DFT results

Formula  Symmetry  Method  Result  experimental value
TaCl5  C2/m  vdW-DF-cx  calculated E_g (direct) 2.77 eV  -
Cs₂Cu(SeO₄)₂·4H₂O  P2₁/c  r2SCAN  calculated E_g (direct) 1.76 eV  -
BeSi₄O₉  P-1  HSE06  calculated E_g (direct) 7.72 eV; density ρ 2.34 g cm⁻³; E_hull (compound itself excluded from the hull) 26 meV atom⁻¹  -
KCuScF₆ (potassium copper scandium fluoride)  C2  HSE06  calculated E_g (direct) 4.95 eV  -
silver aluminium diselenide  P-4m2  HSE06  calculated E_g (direct) 1.85 eV; calculated electronic band gap E_g with SOC included 1.79 eV  AgAlSe2 (chalcopyrite, I-42d): band gap 2.55 eV
Fr₂NaMnH₆ (francium sodium manganese hydride)  P-3m1  HSE06  calculated E_g (direct) 2.49 eV; calculated electronic band gap E_g with SOC included 2.46 eV  -
C14H14N4O3S  P21  HSE06  calculated E_g (direct) 3.74 eV; calculated electronic band gap E_g with SOC included 3.73 eV  -
Tl₂CaPaTe₄ (thallium calcium protactinium telluride)  P2/m  HSE06  calculated E_g (direct) 1.14 eV  -
CuMnO2  C2/m  B3LYP  calculated E_g (direct) 2.98 eV  -
Ba₂Bi₂O₅ (barium bismuth oxide)  P2₁/c  HSE06  calculated E_g (direct) 3.00 eV; calculated electronic band gap E_g with SOC included 2.81 eV; calculated smallest direct gap including spin–orbit coupling (SOC) 2.87 eV  -
CoTiS₂ (cobalt titanium sulfide)  Pnma  HSE06  calculated E_g (direct) 0.84 eV  -
CsTlSiF₆  P312  HSE06  calculated E_g (direct) 6.01 eV; calculated electronic band gap E_g with SOC included 5.54 eV; calculated smallest direct gap including spin–orbit coupling (SOC) 5.78 eV  -